MgPbHg₂Te₄ in I4̄2m
functional: PBEsol
volume: 37.1 Å³ per atom

Ca₂Hf₃ZrIr₄ in C222
functional: SevenNet-0 (machine-learned potential)
volume: 22.3 Å³ per atom

RbKAs₂S₄ in C2
functional: r2SCAN+rVV10
volume: 29.1 Å³ per atom

N₂TeSe₂ in C2/m
functional: r2SCAN+rVV10
volume: 25.8 Å³ per atom

MgIn2ZnF6 in Fm-3m
functional: HSE06
volume: 14.0 Å³ per atom

NiAs-type BaO in P63/mmc
functional: PET-OMAD-S+D3(BJ) (machine-learned potential)
volume: 19.5 Å³ per atom

Ni3Sb4 in P2/m, no spin
functional: r2SCAN+rVV10
volume: 18.8 Å³ per atom

Mn₃RuIr₁₂ in P4/mmm
functional: r²SCAN
volume: 14.0 Å³ per atom